First-principles data

Calculations on ordered Sr0.5Ca1.5Pb in Pmc2_1 with r2SCAN yield a cell volume V (12 atoms) of 411.2 Å³.

Calculations on Co3Zn22 in C2/m with r2SCAN yield a cell volume (Z = 2) of 680.5 Å³.

With PBEsol, we obtain for BaHfS3 in P4mm a unit cell volume (5 atoms) of 121.5 Å³.

With PET-MAD-S 1.6 (machine-learned potential), we obtain for Cd3MgS3Se in P3m1 a unit cell volume of 204.1 Å³ and a number of formula units Z of 1.

With LDA, we obtain for MgGeSe2 in P6_3mc a volume of the conventional unit cell of 196.5 Å³, a number of atoms in the cell of 8 and a volume per atom of 24.56 Å³.

With PBEsol, we obtain for YRu2Si2 in I4/mmm a volume of the unit cell of 162.6 Å³ and a number of formula units Z of 2.

With r²SCAN+rVV10, we obtain for PdTcBr6 in C2/m a unit cell volume of 465.8 Å³, a number of formula units Z of 2 and a volume per atom of 29.11 Å³.

With r2SCAN, we obtain for MnFe5B3 in P4/mbm a volume of the unit cell of 334.8 Å³ and a number of atoms in the cell of 36.

With HSE03, we obtain for La4Ga2O in I4/mmm a cell volume (Z = 2) of 391.0 Å³ and a volume per atom of 27.93 Å³.

Calculations on K2Sn2SbAs in Pmc21 with r2SCAN yield a unit cell volume of 410.4 Å³ and a number of atoms in the cell of 12.

Calculations on ordered Mg0.25Cd0.75S in P-43m with PBEsol yield a conventional cell volume (8 atoms) of 193.9 Å³ and a volume per atom of 24.24 Å³.

With PBEsol, we obtain for delta1-MoN a unit cell volume (2 atoms) of 19.80 Å³.